First-principles data

r2SCAN gives CuTaO3 (space group C2/m, monoclinic) a specific heat c_v at 298 K of 0.330 J/g·K.